With r2SCAN + spin-orbit coupling, we obtain for chalcopyrite ZnSnN2 (I-42d) (remark: The undoped crystal's own electrons and holes change the coefficient by 10 μV/K or more up to 10¹⁹ per cm³ at 600 K and up to 10²⁰ at 900 K, and the second set's often at heavier doping and lower temperature too. Those values, of which some even have their sign reversed, hang on the gap, and on giving electrons and holes the same relaxation time. r2SCAN usually makes a gap too narrow. HSE06 gives these bands a gap of 1.18 eV) a undoped Seebeck coefficient (300 K) of -514 μV/K, a undoped Seebeck coefficient (600 K) of -225 μV/K and a undoped Seebeck coefficient (900 K) of -142 μV/K. Calculations on alpha-SnO (#129) with r2SCAN + spin-orbit coupling (remark: The undoped crystal's own electrons and holes change the coefficient by 10 μV/K or more up to 10²⁰ per cm³ at 300 K, up to 10²⁰ at 600 K and up to 10²⁰ at 900 K, and the second set's often at heavier doping and lower temperature too. Those values, of which some even have their sign reversed, hang on the gap, and on giving electrons and holes the same relaxation time. r2SCAN usually makes a gap too narrow. HSE06 gives these bands a gap of 0.27 eV) yield a undoped Seebeck coefficient (a, 300 K) of -148 μV/K, a undoped Seebeck coefficient (a, 600 K) of -121 μV/K, a undoped Seebeck coefficient (a, 900 K) of -109 μV/K, a undoped Seebeck coefficient (c, 300 K) of -6 μV/K, a undoped Seebeck coefficient (c, 600 K) of -6 μV/K and a undoped Seebeck coefficient (c, 900 K) of -7 μV/K. With r2SCAN + spin-orbit coupling, we obtain for tetragonal Cu2GaAlTe4 (#82) (remark: The undoped crystal's own electrons and holes change the coefficient by 10 μV/K or more up to 10¹⁸ per cm³ at 900 K, and the second set's often at heavier doping and lower temperature too. Those values hang on the gap, and on giving electrons and holes the same relaxation time. r2SCAN usually makes a gap too narrow. HSE06 gives these bands a gap of 1.39 eV) a undoped Seebeck coefficient (a, 600 K) of -217 μV/K, a undoped Seebeck coefficient (a, 900 K) of -129 μV/K, a undoped Seebeck coefficient (c, 600 K) of -146 μV/K and a undoped Seebeck coefficient (c, 900 K) of -40 μV/K. Calculations on monoclinic PtGe2Te2Se2 (#12) with HSE06 + spin-orbit coupling yield a undoped Seebeck coefficient (300 K) of -298 μV/K, a undoped Seebeck coefficient (600 K) of -105 μV/K and a undoped Seebeck coefficient (900 K) of -47 μV/K. With HSE06 + spin-orbit coupling, we obtain for half-Heusler ScNiSb (F-43m) a undoped Seebeck coefficient (300 K) of 105 μV/K, a undoped Seebeck coefficient (600 K) of 37 μV/K and a undoped Seebeck coefficient (900 K) of 20 μV/K. With HSE06 + spin-orbit coupling, we obtain for monoclinic InSb2Se (#12) a undoped Seebeck coefficient (300 K) of 17 μV/K, a undoped Seebeck coefficient (600 K) of 25 μV/K and a undoped Seebeck coefficient (900 K) of 30 μV/K. Calculations on Ge2Sb2Se5 (P-3m1) with r2SCAN + spin-orbit coupling (remark: The undoped crystal's own electrons and holes change the coefficient by 10 μV/K or more up to 10¹⁸ per cm³ at 600 K and up to 10¹⁹ at 900 K, and the second set's often at heavier doping and lower temperature too. Those values hang on the gap, and on giving electrons and holes the same relaxation time. r2SCAN usually makes a gap too narrow. HSE06 gives these bands a gap of 0.38 eV) yield a undoped Seebeck coefficient (a, 600 K) of 25 μV/K, a undoped Seebeck coefficient (a, 900 K) of 15 μV/K, a undoped Seebeck coefficient (c, 300 K) of 229 μV/K, a undoped Seebeck coefficient (c, 600 K) of 316 μV/K and a undoped Seebeck coefficient (c, 900 K) of 227 μV/K. Calculations on tetragonal Ba2Ca2As2O (#139) with r2SCAN + spin-orbit coupling (remark: The undoped crystal's own electrons and holes change the coefficient by 10 μV/K or more up to 10¹⁸ per cm³ at 900 K, and the second set's often at heavier doping and lower temperature too. Those values hang on the gap, and on giving electrons and holes the same relaxation time. r2SCAN usually makes a gap too narrow. HSE06 gives these bands a gap of 0.97 eV) yield a undoped Seebeck coefficient (a, 600 K) of -85 μV/K, a undoped Seebeck coefficient (a, 900 K) of -93 μV/K, a undoped Seebeck coefficient (c, 600 K) of -168 μV/K and a undoped Seebeck coefficient (c, 900 K) of -141 μV/K.